Calculated properties

When Co$_{3}$La$_{2}$Sn in R-3m, #166 is calculated with r2SCAN meta-GGA, the quadrupole coupling size (Co) is 22.4 MHz, the highest NQR line (Co) is 4.45 MHz, the field gradient Vzz (Sn) is 12.9 ×10²¹ V/m² and the field gradient's asymmetry (Sn) is 0.00.

When skippenite (Bi$_{2}$Se$_{2}$Te) in R-3m, #166 is calculated with HSE06+D3, the onset of strong absorption (10 per μm) is 1.805 eV, the reflectance at 589 nm is 53.43 %, the refractive index at 589 nm is 5.937, the extinction coefficient at 589 nm is 1.694, the refractive index at 193 nm is 0.902 and the extinction coefficient at 193 nm is 1.606.

When Ni$_{2}$O$_{4}$Sr in P-1, #2 (start: r²SCAN) is calculated with spin-polarised G₀W₀@r2SCAN (with PBEsol+U's spin-orbit coupling added), the splitting of the conduction edge between the spins by G0W0 from r2SCAN with spin-orbit coupling is 0.00 eV and the margin from the conduction edge up to the lowest empty d level by G0W0 from r2SCAN with spin-orbit coupling is 0.00 eV.

When AgCuIn$_{2}$ in Imm2, #44 is calculated with r2SCAN meta-GGA, the electrons per atom (filled shells, In 5p) is 2.2 and the band centre from the Fermi level (filled shells, In 5p) is -3.49 eV.

We ran r2SCAN+rVV10 on amorphous Si68N24O8 at 2.502 g/cm³ (remark: a learned potential made the glass) and found that its Young's modulus is 141.013 GPa, its mean coordination is 3.583, its mean bond length is 2.059 Å, its formation energy is -0.582 eV/atom and its pressure is -1.630 GPa.

When Fe$_{3}$Mn$_{7}$ in P2$_{1}$, #4 is calculated with r2SCAN meta-GGA, the formation energy is 0.09 eV/atom.

We ran r2SCAN+SOC on In$_{4}$MnSr in Cmcm, #63 and found that its magnetic anisotropy constant is 0.067 MJ/m³, its magnetic anisotropy energy is 0.064 meV per magnetic atom and its spin magnetisation is 0.28 T.

When C-site O neighboring Si-site Ge in 4H-silicon carbide is calculated with HSE06 hybrid DFT, the net spin moment (charge +2) is 0 μB, the net spin moment (charge +1) is 1 μB and the net spin moment (charge 0) is 0 μB.

When the double perovskite Ba$_{2}$MoO$_{6}$Zn (110) surface (terminated by 2 O, with Ba$_{2}$ZnMoO$_{2}$ beneath, from the bulk band edges) is calculated with r2SCAN meta-GGA, the surface ionization energy is 6.20 eV.

When Cr2Zn in I4/mmm (on the lattice of Cr2Al) is calculated with PET-OMat-S (machine-learned potential), the lowest optical phonon at the zone centre (negative if imaginary) is 148.4 cm⁻¹.

When Fe$_{2}$Ni$_{3}$ in C2/m, #12 is calculated with r2SCAN meta-GGA, the bulk modulus is 199 GPa.

When Ni$_{5}$VZn$_{2}$ in I4/mmm, #139 is calculated with r2SCAN meta-GGA, the net magnetic moment is 0.00 μB/atom.

We ran r2SCAN+rVV10 on S$_{4}$TeZr in P2/m, #10 and found that its hole mass (at 6° from the normal to the bc plane) is 0.10 m_e, its hole mass (along b) is 0.83 m_e and its hole mass (at 6° from c) is 1.2 m_e.

We ran r2SCAN meta-GGA on Hf6PdIn2 in P-62m and found that its field gradient Vzz (Pd) is 19.3 ×10²¹ V/m², its field gradient's asymmetry (Pd) is 0.00, its quadrupole coupling size (Pd) is 309 MHz, its highest NQR line (Pd) is 92.6 MHz, its field gradient Vzz (In) is 17.1 ×10²¹ V/m² and its field gradient's asymmetry (In) is 0.00.

We ran HSE06 hybrid DFT on Ce$_{4}$NpO$_{10}$ in I4/mmm, #139 and found that its calculated band gap is 1.98 eV.

When SrCaIrPtSn4 in Amm2 (-0.5% biaxial strain in the (001) plane) is calculated with BEEF-vdW, the density of states within about 0.2 eV of the Fermi level is 0.400 states/eV per atom.

When Ag$_{2}$BiIO$_{6}$ in R-3, #148 is calculated with HSE06 hybrid DFT, the calculated least direct gap is 2.83 eV.

When Nb3Te on 3C-SiC(110) is calculated with r2SCAN with HSE06 band edges (remark: this method failed its lab check), the electron barrier is 0.43 eV and the hole barrier is 1.79 eV.

We ran r2SCAN meta-GGA on InOSc$_{3}$ in Pm-3m, #221 and found that its reflectance (450 nm) is 54 %, its reflectance (550 nm) is 55 %, its reflectance (633 nm) is 46 % and its reflectance (650 nm) is 48 %.

We ran r2SCAN+U on BiLaO$_{3}$ in C2/m, #12 and found that its volume is 18.4 Å³/atom.

When electrons as charge carriers in Bi$_{6}$Ca$_{4}$O$_{13}$ in Amm2, #38 is calculated with r2SCAN+SOC, the Seebeck coefficient at 300 K (doping 1e+18 per cm³) is -545 μV/K, the Seebeck coefficient at 300 K (doping 1e+19 per cm³) is -346 μV/K, the Seebeck coefficient at 300 K (doping 1e+20 per cm³) is -147 μV/K and the Seebeck coefficient at 300 K (doping 1e+21 per cm³) is -22 μV/K.

We ran r2SCAN+rVV10 on amorphous Ge37Te63 (remark: a learned potential made the glass) and found that its density is 5.43 g/cm³.

When As on Te's site in CuGa3As2Te2 in P-4m2 is calculated with r2SCAN+rVV10 with HSE06 band edges, the transition level above valence band (0/-1) is 0.04 eV and the transition level below conduction band (0/-1) is 0.90 eV.

When Th7Zr3O20 in P-1 is calculated with r2SCAN meta-GGA, the bulk modulus is 165 GPa.